Calculations on tetragonal MgCoO2 (P4/mmm) with BLYP (remark: not the ground state) yield a unit cell volume (4 atoms) of 38.65 Å³. With r2SCAN+U, we obtain for orthorhombic NiMoO(PO4)2 (Pnma) a unit cell volume of 677.6 Å³ and a number of formula units Z of 4. With PET-MAD-S 1.6 (machine-learned potential), we obtain for cubic Li2AuSn (F-43m) a unit cell volume of 272.0 Å³ and a number of atoms in the cell of 16. Calculations on tetragonal ZrWAg (P4/nmm) with SG4 yield a unit cell volume (6 atoms) of 107.1 Å³. With PBE+D3(BJ), we obtain for monoclinic TiSSe (P2/m) a unit cell volume (Z = 2) of 115.7 Å³. Calculations on cubic perovskite RbZnF3 (Pm-3m) with vdW-DF yield a unit cell volume of 76.72 Å³, a number of atoms in the cell of 5 and a volume per atom of 15.34 Å³. Calculations on trigonal PdPtSb2 (P-3m1) with r2SCAN+SOC yield a unit cell volume (Z = 1) of 83.05 Å³. Calculations on hexagonal LaZrSi3 (P63/mmc) with PBEsol yield a unit cell volume of 205.2 Å³ and a number of atoms in the cell of 10. With HSE06, we obtain for TiSi (Cmcm) a unit cell volume of 116.6 Å³, a number of atoms in the cell of 8 and a volume per atom of 14.57 Å³. With PET-OMat-S (machine-learned potential), we obtain for MoRuCo (P63/mmc) a unit cell volume (Z = 2) of 79.33 Å³ and a volume per atom of 13.22 Å³. Calculations on orthorhombic Ba2AuHfTe5 (Cmc21) with r2SCAN+rVV10 yield a unit cell volume (Z = 4) of 1210 Å³. Calculations on CaGeSiO5 (C2/c) with r2SCAN yield a unit cell volume of 346.2 Å³, a number of atoms in the cell of 32 and a volume per atom of 10.82 Å³.